Computed values

crystal  space group  system  theory  remark  result
orthorhombic Zn3Ti2O7  Cmc2_1  -  r²SCAN  -  elastic stiffness C11 305 GPa; elastic stiffness C12 118 GPa; elastic stiffness C13 141 GPa; elastic stiffness C22 271 GPa; elastic stiffness C23 91.5 GPa; elastic stiffness C33 280 GPa
Bi2VSbO8  P2/c  2 + 2 superlattice  GGA-PBEsol  -  E_f -1.65 eV per atom
cubic silicon tetrafluoride (SiF4)  I-43m  -  r²SCAN  -  bulk elastic modulus 8 GPa
trigonal Li2NbF6  P-31m  -  WC  -  single-crystal elastic constant C33 105.4 GPa; single-crystal elastic constant C44 46.13 GPa; Poisson's ratio νH in the Hill approximation 0.253; polycrystalline longitudinal elastic wave velocity vl 5.275 km s⁻¹; S-wave velocity of the polycrystalline material 3.032 km s⁻¹; Debye temperature (elastic) 451.8 K
orthorhombic Ag3Al  Pmm2  -  HSE  doubtful: the k-mesh, or the interpolation on it, may be too coarse  DOS within ~0.2 eV of EF 0.234 states/eV per atom
rhombohedral Gd6MoO12  R-3  -  r²SCAN  -  magnetic moment per atom 0.00 μB per atom
cubic ZrPtCu4  F-43m  -  r²SCAN  -  reflectance at 450 nm 53 %; reflectance at 550 nm 58 %; reflectance at 633 nm 46 %; reflectance at 650 nm 43 %
BaCa(CO3)2  P21/m  (100) surface, ending in 3 O over Ca, from the bulk band edges  HSE  -  surface electron affinity 0.13 eV
trigonal erbium oxyselenide (Er2O2Se)  P-3m1  (01-11) face, terminated by O over Er  r²SCAN  4f levels left out  calculated band gap energy at the crystal face 2.35 eV
Nb3AuSn  P21/m  119Sn Mössbauer spectrum  r²SCAN  -  Sn Mössbauer isomer shift with respect to CaSnO3 or SnO2 1.66 mm/s; quadrupole splitting (QS) at the Sn site 1.22 mm/s; principal component of the electric field gradient at the tin site -12.8 ×10²¹ V/m²; EFG asymmetry parameter η at the Sn site 0.97
monoclinic Ca3Pa2MgP6  C2/m  -  r²SCAN + spin-orbit coupling  -  energy separation of the spin-split valence bands 0.00 meV; spin-splitting parameter α of the valence band 0.00 eV Å; spin splitting of the conduction band 0.00 meV; CB spin-splitting coefficient α 0.00 eV Å
hexagonal actinium bromide (AcBr3)  P6_3/m  600 K  r²SCAN+rVV10  -  a-axis lattice thermal conductivity of a single 100 nm grain 0.60 W/m·K; intragrain lattice thermal conductivity along b for a grain size of 100 nm 0.60 W/m·K; intragrain lattice thermal conductivity along c for a grain size of 100 nm 1.1 W/m·K
Na6UMo4O18  P-1  -  r²SCAN  -  average Bader volume per Na atom 9.0 Å³; average Bader volume per U atom 14.2 Å³; average Bader volume per Mo atom 11.0 Å³; average Bader volume per O atom 17.7 Å³
π-erbium orthoborate  -  -  r²SCAN  -  root-mean-square displacement of Er along one axis at 0 K 0.029 Å; root-mean-square displacement of B along one axis at 0 K 0.049 Å; root-mean-square displacement of O along one axis at 0 K 0.051 Å
monoclinic La2CuPtO6  P2_1/c  -  r²SCAN  -  Nv at 300 K 1.7e+20 cm⁻³; spacing between the uppermost valence band and the next one of like spin 0.00 eV; magnitude of the VBM offset between spin channels 0.25 eV
hexagonal SrBi4Si3O13  P6_3  -  r²SCAN  -  V/N 13.9 Å³/atom
La3PTe2  P-3m1  -  r²SCAN+rVV10  -  nearest-neighbour bond length d(La–P) 3.00 Å; nearest-neighbour bond length d(La–Te) 3.21 Å
a-Hf0.7Lu0.3O0.74N0.74  -  -  r²SCAN+rVV10  a learned potential made the glass; this method failed its lab check; its conductivities tend to be low  thermal conductivity (Allen-Feldman, 100 K) 0.414 W/m·K; thermal conductivity (Allen-Feldman, 150 K) 0.547 W/m·K; thermal conductivity (Allen-Feldman, 200 K) 0.650 W/m·K; thermal conductivity (Allen-Feldman, 250 K) 0.725 W/m·K; thermal conductivity (Allen-Feldman, 400 K) 0.846 W/m·K; thermal conductivity (Allen-Feldman, 500 K) 0.883 W/m·K
monoclinic Sc6GaTe3S2  C2/m  -  r²SCAN  -  nearest-neighbour bond length d(Sc–S) 2.65 Å; nearest-neighbour bond length d(Sc–Ga) 2.66 Å; nearest-neighbour bond length d(Sc–Te) 2.97 Å
cubic Sr2TiGeO6  Fm-3m  -  r²SCAN  -  n(Ti 3d) per atom summed over filled states 2.0; centre of gravity of the occupied Ti 3d states with respect to the top of the valence band -3.43 eV; n(Ge 4s) per atom summed over filled states 0.6; centre of gravity of the occupied Ge 4s states with respect to the top of the valence band -7.74 eV; n(Ge 4p) per atom summed over filled states 0.9; centre of gravity of the occupied Ge 4p states with respect to the top of the valence band -4.86 eV
orthorhombic Mg2NbIr2  Cmmm  -  r²SCAN  -  magnitude of the Nb quadrupole coupling constant 3.72 MHz; Nb NQR frequency ν_NQR (highest line) 0.591 MHz
PbFCl-type calcium fluorobromide  P4/nmm  -  r²SCAN+rVV10  -  nearest-neighbour bond length d(Ca–F) 2.33 Å; nearest-neighbour bond length d(Ca–Br) 3.04 Å
trigonal HfSeS  P3m1  free holes  HSE06 + spin-orbit coupling  -  thermopower S with 1e+18 carriers/cm³ at 900 K 609 uV/K; thermopower S with 1e+19 carriers/cm³ at 900 K 417 uV/K; thermopower S with 1e+20 carriers/cm³ at 900 K 235 uV/K; thermopower S with 1e+21 carriers/cm³ at 900 K 101 uV/K
orthorhombic KGe3As3  Pnma  -  HSE  -  calculated minimum direct band gap 1.60 eV
trigonal SrCa2O3  P-3m1  -  r²SCAN  -  shear modulus of elasticity 71.9 GPa; modulus of elasticity 176 GPa; Poisson's ratio 0.23; crystallographic density Dx 4.02 g/cm^3; incompressibility K 108 GPa; universal anisotropy index (5G_V/GR + KV/KR − 6) 0.01
MgZnC  R-3m  4 + 4 superlattice  SevenNet-l3i5 (machine-learned potential)  -  Hill-averaged shear modulus GH 74.92 GPa; aggregate Young's modulus Y (VRH) 185.4 GPa; Poisson's ratio νH in the Hill approximation 0.237; polycrystalline longitudinal elastic wave velocity vl 6.830 km s⁻¹; S-wave velocity of the polycrystalline material 4.008 km s⁻¹; Debye temperature (elastic) 576.7 K
rhombohedral BiMg2FeO6  R3  -  r²SCAN+U  -  V/N 11.1 Å³/atom
monoclinic V2WO8  Cm  -  r²SCAN + spin-orbit coupling  -  undoped thermopower S at 900 K with relaxation time inversely proportional to the DOS -545 uV/K
rhombohedral CsO3Cl  R3m  -  HSEsol  -  calculated minimum direct band gap 7.234 eV
orthorhombic Mn2P4O13  C222_1  -  HSE  -  largest unsigned sphere-projected magnetic moment among manganese sites 3.30 Bohr magnetons
Cu2CdSnSe2S2  C2  -  r²SCAN + spin-orbit coupling  The undoped crystal's own electrons and holes change the coefficient by 10 μV/K or more up to 10¹⁹ per cm³ at 300 K, up to 10²⁰ at 600 K and up to 10²⁰ at 900 K, and the second set's often at heavier doping and lower temperature too. Those values, of which some even have their sign reversed, hang on the gap, and on giving electrons and holes the same relaxation time. r2SCAN usually makes a gap too narrow. HSE06 gives these bands a gap of 0.83 eV  zero-doping Seebeck coefficient at 300 K in the third most conductive principal direction -151 uV/K; zero-doping Seebeck coefficient at 600 K in the third most conductive principal direction -75 uV/K; zero-doping Seebeck coefficient at 900 K in the third most conductive principal direction -51 uV/K
KSe3  C2  -  HSE06 + spin-orbit coupling  -  undoped thermopower S at 600 K with relaxation time inversely proportional to the DOS -134 uV/K; undoped thermopower S at 900 K with relaxation time inversely proportional to the DOS -18 uV/K